When V3AsTe3 (P6_3/m, no. 176) is calculated with DFT (r2SCAN), the bulk modulus is 43 GPa.
When PdFeCl4 (I-4, no. 82) (90° magnetic spiral) is calculated with DFT (PBEsol), the mean distance to the nearest neighbour is 2.238 Å.